crystal & symmetry & system & method & remark & result \\
\hline
Ca$_2$GaPt$_2$(11-1) surface & C2/c & - & r²SCAN & - & E$_{surf}$ 1.0 J m⁻² \\
PdS$_2$ & C2/m & - & r2SCAN+rVV10 & - & first moment of the normalized phonon density of states 231 cm-1; Debye characteristic temperature from the first moment of the phonon spectrum 443 K; largest phonon band gap 64 cm-1; zero-point energy (ZPE) 42.9 meV per atom; constant-volume specific heat capacity at 298 K 0.388 J g⁻¹ K⁻¹ \\
Ag$_4$Ca$_5$Sn & P4/mmm & - & r²SCAN & - & N(E$_F$) with SOC 0.64 per eV per atom \\
La$_{40}$O$_{60}$ glass & - & Y-for-La substitution (Y$_\text{La}$) & HSE & this method failed its lab check; a learned potential made the glass; the carrier often lies away from the defect & site-to-site standard deviation of the ε(0/-1) transition level relative to the valence band maximum 0.14 eV \\
CsIO3 & R3m & holes & HSE06 with spin–orbit coupling & - & Seebeck coefficient (1e+18 cm⁻³ doping, 600 K) 594 uV/K; Seebeck coefficient (1e+19 cm⁻³ doping, 600 K) 396 uV/K; Seebeck coefficient (1e+20 cm⁻³ doping, 600 K) 207 uV/K; Seebeck coefficient (1e+21 cm⁻³ doping, 600 K) 74 uV/K \\
monolayer h-BN on Ir(100) & - & - & r2SCAN+rVV10 & - & unrelaxed W$_{sep}$ 0.486 J m⁻²; vertical separation d$_z$ at the interface 3.311 angstrom; work function Φ of the contact 5.739 eV; shift of the vacuum level caused by the 2D overlayer -0.952 eV \\
F$_6$PdSr & R-3m & - & HISS & - & calculated E$_g$^dir 5.557 eV \\
La$_5$RhZn$_4$ & P4/mmm & - & r²SCAN & - & La–Rh nearest-neighbor distance 3.11 angstrom; La–Zn nearest-neighbor distance 3.22 angstrom \\
HgGeTe & P3m1 & - & r2SCAN with spin–orbit coupling & The undoped crystal's own electrons and holes change the coefficient by 10 μV/K or more up to 10²¹ per cm³ at 300 K, up to 10²¹ at 600 K and up to 10²¹ at 900 K, and the second set's often at heavier doping and lower temperature too. Those values, of which some even have their sign reversed, hang on the overlap, and on giving electrons and holes the same relaxation time. r2SCAN can close a real gap. HSE06 gives these bands no gap & intrinsic carrier density at room temperature 1.4e+21 cm⁻³; intrinsic carrier density at 600 K 1.5e+21 cm⁻³; intrinsic carrier density at 900 K 1.5e+21 cm⁻³ \\
Ba$_2$LaO$_6$Sb & C2/m & - & HSE06+BSE & doubtful & exciton binding energy (lowest direct state) 0.772 eV; refractive index at 589 nm including excitonic effects 2.027 \\
F$_4$Te & P2$_1$2$_1$2$_1$ & - & r2SCAN+rVV10 & - & principal EFG component V$_{zz}$ at the Te site -45.4 ×10²¹ V/m²; EFG asymmetry parameter η at the Te site 0.12 \\
AuSnBi & F-43m & - & GGA-PBEsol & - & lowest zone-centre optic mode frequency (negative when imaginary) 88.14 cm-1 \\
F$_{13}$Rb$_5$Zr$_2$ & C2/m & - & r²SCAN & - & hull distance 0.0 meV per atom; cohesive energy per atom 4.93 eV atom⁻¹; crystal density 3.75 g/cm³ \\
Lu2ZnS4 & Pnma & - & r²SCAN & - & K$_0$ 74 GPa \\
La$_2$MgMoO$_6$ & P-1 & - & r2SCAN+U & - & bulk-to-shear modulus ratio 2.33; longitudinal sound velocity 6.08 km/s; S-wave velocity V$_S$ 3.18 km/s; average speed of sound 3.56 km/s; Debye characteristic temperature 454 K; minimum lattice thermal conductivity 1.3 W m-1 K-1 \\
HfN$_2$Ru$_2$Ti & Pm & - & r²SCAN & - & mean atomic volume 12 Å³/atom \\